PdNaF3 in Pnma
functional: r²SCAN
D_calc: 4.23 g/cc
decomposition energy (negative if stable): 55 meV/atom
crystal binding energy relative to isolated atoms: 3.57 eV atom⁻¹